{"compound": "CoPuO₄ (cobalt plutonium oxide)", "space_group": "Cmmm", "method": "r2SCAN+U", "average Bader charge of Co [e]": 1.49, "average Bader charge of Pu [e]": 2.70, "average Bader charge of O [e]": -1.05}
{"compound": "Ti-Pd-Ag compound TiPd₂Ag", "space_group": "P4/mmm", "method": "r2SCAN", "average Bader charge of Ti [e]": 1.57, "average Bader charge of Pd [e]": -0.74, "average Bader charge of Ag [e]": -0.10}
{"compound": "BaAl₄Sb₂O₁₂", "space_group": "I4/m", "method": "r2SCAN", "average Bader charge of Ba [e]": 1.69, "average Bader charge of Al [e]": 2.59, "average Bader charge of Sb [e]": 3.08, "average Bader charge of O [e]": -1.52}
{"compound": "RbC₆HO₄Cl₂·2H₂O", "space_group": "P2₁/c", "method": "r2SCAN+rVV10", "average Bader charge of Rb [e]": 0.90, "average Bader charge of H [e]": 0.64, "average Bader charge of C [e]": 0.62, "average Bader charge of O [e]": -1.22, "average Bader charge of Cl [e]": -0.24}